First-principles data

| Crystal | Symmetry | Case | Method | Remark | E_f [eV atom⁻¹] |
|---|---|---|---|---|---|
| CsRu(PO4)2 | P-3 | - | DFT (r2SCAN) | - | -2.00 |
| HgCd2 | I4/mmm | - | DFT (r2SCAN) | - | 0.00 |
| Sc2OsCu | No. 123 | - | DFT (PBEsol) | - | -0.38 |
| BeHg3S4 | P-43m | - | DFT (PBEsol) | - | -0.36 |
| MnCoSi0.75Ge0.25 | Pnma | random alloy | DFT (r2SCAN) | - | -0.40 |
| NaCuSe2 | No. 14 | - | r²SCAN+rVV10 | - | -0.56 |
| Zn5S4Se | R3m | - | optB88-vdW | doubtful: it includes the strain energy of another functional's geometry | -0.89 |
| Ag2LaYS4 | I-4m2 | - | revTPSS | doubtful: it includes the strain energy of another functional's geometry | -1.30 |
| Y6SbTe3Se2 | No. 12 | - | r²SCAN+rVV10 | - | -1.71 |
| CuAuAl2O4 | No. 187 | SL with (m, n) = (1, 1) | GAM | - | -1.52 |
| ScAg2Ga | No. 216 | - | DFT (r2SCAN) | - | -0.28 |
| Ti2TlN | No. 160 | - | optPBE-vdW | - | -0.97 |